r2SCAN+U shifted to the HSE06 gap gives Ba$_{2}$Cu$_{2}$VF$_{12}$ (barium copper vanadium fluoride) [#2] a refractive index at long wavelengths of 1.62, an electronic permittivity of 2.64, a refractive index at 589 nm of 1.66, a birefringence at long wavelengths of 0.064, a birefringence at 589 nm of 0.109 and a Abbe number of 16.

r²SCAN predicts that Cu$_{2}$MnSnSe$_{3}$S [#8] has an elastic constant (C46) of -0.2 GPa.

r²SCAN predicts that Na$_{2}$Ca$_{3}$Al$_{2}$F$_{14}$ (sodium calcium aluminum fluoride) [#199] has a strongest Raman line of 542 cm-1, a strongest Raman line percent of area of 25, a strongest Raman line efficiency of 4.8 ×10⁻⁹ per cm per sr, a total Raman efficiency of 19 ×10⁻⁹ per cm per sr and a mean electronic permittivity of 1.98.

r2SCAN+rVV10 shifted to the HSE06 gap predicts that RhBr3 [P-31c] has a refractive index at 589 nm (across c) of 2.84 and a refractive index at 589 nm (along c) of 2.64.

r2SCAN+rVV10 predicts that 58.2HfO$_{2}$–26.2La$_{2}$O$_{3}$–15.6Sc$_{2}$O$_{3}$ glass (mol%) (remark: a learned potential made the glass) has a Cahill-Pohl minimum thermal conductivity at 300 K of 0.84 W/(m K), a Cahill-Pohl minimum thermal conductivity at high temperature of 0.93 W/(m K), a longitudinal speed of sound of 4.86 km/s and a transverse speed of sound of 2.44 km/s.

r2SCAN with spin–orbit coupling gives KMgBi [P4/nmm] (remark: The undoped crystal's own electrons and holes change the coefficient by 10 μV/K or more up to 10¹⁸ per cm³ at 600 K and up to 10¹⁹ at 900 K, and the second set's often at heavier doping and lower temperature too. Those values, of which some even have their sign reversed, hang on the gap, and on giving electrons and holes the same relaxation time. r2SCAN usually makes a gap too narrow. HSE06 gives these bands a gap of 0.46 eV) a undoped conductivity over relaxation time (a, 600 K) of 0.037 ×10¹⁸ per Ω m s, a undoped conductivity over relaxation time (a, 900 K) of 0.29 ×10¹⁸ per Ω m s and a undoped conductivity over relaxation time (c, 900 K) of 0.18 ×10¹⁸ per Ω m s.

r²SCAN predicts that the Sr-Sc-In compound SrScIn$_{2}$ [#51] has a colour CIELAB (L*) of 79, a colour CIELAB (a*) of -2, a colour CIELAB (b*) of 3 and a colour CIELAB (C*) of 4.

r2SCAN+U gives Ag3V4O12 [P1] an energy of formation of -1.77 eV per atom.

r2SCAN+rVV10 gives La$_{6}$Ge$_{2}$Te$_{3}$S [#12] a bulk modulus of 63 GPa.

HSE06 with spin–orbit coupling gives electrons in CdZn$_{4}$Te$_{5}$ (cadmium zinc telluride) [#156] a Seebeck coefficient at 600 K (doping 1e+18 per cm³) of -321 μV/K, a Seebeck coefficient at 600 K (doping 1e+19 per cm³) of -149 μV/K and a Seebeck coefficient at 600 K (doping 1e+20 per cm³) of -76 μV/K.

time-dependent r2SCAN gives CuBSeS [Cc] a main peak of electron energy loss by TDDFT of 21.4 eV.

r2SCAN shifted to the HSE06 gap gives RaZnPH [#156] a refractive index at long wavelengths of 2.84, an electronic permittivity of 8.09, a refractive index at 589 nm of 3.33, a birefringence at long wavelengths of 0.290, a birefringence at 589 nm of 0.542 and an onset of direct absorption at 1 per μm of 2.30 eV.

r2SCAN+rVV10 gives C$_{17}$H$_{11}$FN$_{4}$O$_{3}$S$_{2}$ [#2] an energy above hull of 365 meV/atom, a cohesive energy of 5.12 eV/atom and a density of 1.62 g/cm³.

r2SCAN+rVV10 with HSE06 band edges predicts that a tetragonal HfO$_{2}$ (100)/orthorhombic perovskite NaMgF$_{3}$ (010) stack has a valence offset (film less substrate) of 2.60 eV and a conduction offset (film less substrate) of -0.70 eV.

r2SCAN+rVV10 shifted to the HSE06 gap predicts that C14H30CuN8O2S2 [P-1] has a refractive index at 589 nm (at 4° from b) of 1.63, a refractive index at 589 nm (at 11° from a) of 1.64 and a refractive index at 589 nm (nearly perpendicular to the ab plane) of 1.83.

r2SCAN with HSE06 band edges gives a hydrogen interstitial in CdPtGeO$_{5}$ [#15] a zero phonon line (hole capture at charge 0) of 1.68 eV, a relaxation energy (hole capture at charge 0) of 0.75 eV, a mean phonon energy (hole capture at charge 0) of 60 meV, a classical barrier to nonradiative capture (hole capture at charge 0) of 0.29 eV, an emission peak if radiative (hole capture at charge 0) of 0.93 eV and an emission width at 300 K (hole capture at charge 0) of 0.55 eV.

SevenNet-0 (machine-learned potential) gives Li4OCl2 [I4/mmm] a lowest optical phonon at the zone centre (negative if imaginary) of 42.54 cm⁻¹.

r2SCAN shifted to the HSE06 gap predicts that Rb3CeF7 [No. 8] has an onset of direct absorption at 1 per μm of 5.18 eV, a calculated onset above band gap of 0.00 eV, an onset of direct absorption at 10 per μm of 5.33 eV, a direct absorption at 589 nm of 0.00 per μm and an efficiency of an ideal solar cell 0.5 μm thick by direct absorption of 0.0 %.

r2SCAN with spin–orbit coupling predicts that electrons in Ba$_{3}$YInS$_{6}$ (barium yttrium indium sulfide) [#167] has a Seebeck coefficient at 900 K (doping 1e+18 per cm³) of -725 μV/K, a Seebeck coefficient at 900 K (doping 1e+19 per cm³) of -527 μV/K, a Seebeck coefficient at 900 K (doping 1e+20 per cm³) of -333 μV/K and a Seebeck coefficient at 900 K (doping 1e+21 per cm³) of -154 μV/K.

Meep, on r2SCAN with the gap of HSE06 gives BiRhO$_{3}$ (bismuth rhodium oxide) [#62] a wire-grid extinction ratio at 248 nm of 28.3 dB and a wire-grid transmittance at 248 nm of 44 %.

HSE06 gives the (110) surface plane of antifluorite dipotassium telluride (outermost layer K$_{2}$Te, subsurface K$_{2}$Te, from the bulk band edges) a surface electron affinity of 1.73 eV.

HSE06 gives Al substituting for Zn (site 1 of 2) in Zn2SnGeN4 [I-4] (1 in 8) a calculated widest gap near the Fermi level of 1.833 eV and a calculated gap between filled and empty levels of 0.000 eV.

G0W0 with the Bethe-Salpeter equation (from r2SCAN) gives LiBS$_{3}$ [#14] an energy of the lowest direct exciton by G0W0 and the Bethe-Salpeter equation of 3.11 eV and a calculated binding energy of the exciton that the optical gap counts of 0.88 eV.

r²SCAN predicts that Bi$_{4}$O$_{3}$(BO$_{3}$)$_{2}$ [#14] (at 300 K) has a cubic forces at classical thermal displacements percent of harmonic of 14, a four phonon percent of heat carrying phonons scattering of 23 and a tunnelling percent of conductivity of 58.